First-principles data

C14H14Cl2N2OZn (P-1) by HSE06+D3 => unit cell volume (68 atoms) 737.4 Å³
CuGeP14 (P-1) by r²SCAN => cell volume V (Z = 2) 722.9 Å³
K4TlBr5 (I4/m) by r2SCAN+rVV10 => unit cell volume (20 atoms) 703.8 Å³
Nb3WO8 (Cmmm) by PET-OMat-S (machine-learned potential) => volume of the unit cell 297.1 Å³, number of atoms in the cell 24, volume per atom 12.38 Å³
CaZn2Cu4 (I4/mmm) by GGA-PBEsol => conventional cell volume (Z = 2) 200.6 Å³
TaCo2 (C2/m) by PET-OMat-S (machine-learned potential) => conventional cell volume 153.9 Å³, number of formula units Z 4, volume per atom 12.83 Å³
CsKRb2Mg4Sb4 (I4mm) by vdW-DF3-opt1 => volume of the unit cell 789.1 Å³, number of atoms in the cell 24, volume per atom 32.88 Å³
Ti5Mo3 (Cmmm) by GGA-PBEsol => cell volume 250.8 Å³, number of formula units Z 2, volume per atom 15.67 Å³
Nb2SbAu9 (P-3m1) by GGA-PBEsol => conventional cell volume (12 atoms) 214.8 Å³
In2AsP (P-4m2) by GFN1-xTB (tight binding) => cell volume V 109.0 Å³, number of formula units Z 1
Na2SeS4 (P21/c) by HSE06+D3 => cell volume V (Z = 4) 617.4 Å³
TiN (I4/mmm) by GGA-PBE => cell volume 38.36 Å³, number of atoms in the cell 4
TaNbP2 (Pmm2) by GGA-PBEsol => unit-cell volume 124.3 Å³, number of formula units Z 2, volume per atom 15.53 Å³
Cr4FeIr4 (Imm2) by r²SCAN => unit cell volume 227.0 Å³, number of atoms in the cell 18, volume per atom 12.61 Å³
Pb2SnHfO6 (P4mm) by SevenNet-l3i5 (machine-learned potential) => unit cell volume (10 atoms) 143.8 Å³, volume per atom 14.38 Å³
Mg4BeSe2Te3 (Imm2) by MACE-MPA-0 (machine-learned potential) => volume of the conventional unit cell (20 atoms) 577.2 Å³, volume per atom 28.86 Å³
cubic GeTe (Fm-3m) by r2SCAN+SOC => unit-cell volume (Z = 4) 213.5 Å³
HgAl8 (I4/mmm) by r²SCAN => unit cell volume (Z = 2) 300.0 Å³, volume per atom 16.66 Å³
SrSn2As2 (R-3m) by r2SCAN+rVV10 => cell volume (hexagonal axes) 412.7 Å³, number of formula units Z 3
LaYMn4Si4 (Cmmm) by HSE (remark: doubtful) => cell volume V (Z = 2) 374.7 Å³, volume per atom 18.73 Å³
Sn2SeS (Pmc21) by optB86b-vdW => unit cell volume 206.6 Å³, number of formula units Z 2
BaPd3Si5 (P63mc) by r²SCAN => cell volume (18 atoms) 324.2 Å³
ZnWMoO7 (P21) by r²SCAN => unit cell volume (Z = 2) 245.8 Å³
AuO2 (P42/mnm) by GGA-PBEsol => unit cell volume (6 atoms) 70.32 Å³
K2CaF4 (I4/mmm) by GGA-PBEsol => unit-cell volume 256.5 Å³, number of atoms in the cell 14
La3Pt2Ga4 (C2/m) by r²SCAN => unit cell volume (Z = 2) 407.7 Å³, volume per atom 22.65 Å³
cubic LaScO3 by GGA-PBE => volume of the unit cell (Z = 1) 67.73 Å³
SbAs (R3m) by DFT-LDA => volume of the conventional unit cell (hexagonal axes, Z = 3) 148.3 Å³
ZnCd3Te4 (P-43m) by DFT-LDA => unit cell volume (8 atoms) 255.1 Å³
SiGe (P3m1) by GGA-PBEsol => volume of the unit cell (12 atoms) 257.2 Å³
Pd5ZnP (P4/mmm) by PET-OMat-S (machine-learned potential) => unit-cell volume (7 atoms) 105.6 Å³, volume per atom 15.08 Å³
HfCrP (P-62m) by PET-OMat-S (machine-learned potential) => volume of the conventional unit cell 128.5 Å³, number of formula units Z 3, volume per atom 14.28 Å³